{"formula": "CaZnF4(101) [I4_1/a]/Nd2O2Se(01-11) [P-3m1]", "xc": "r²SCAN+rVV10", "work of separation [J/m²]": 1.04, "shortest distance across [Å]": 1.92, "interface dipole [eV]": 0.03}
{"formula": "I-42d CdSnP2(100) on F-43m BeTe(100), fit 2", "xc": "r²SCAN+rVV10", "work of separation [J/m²]": 2.30, "shortest distance across [Å]": 2.11}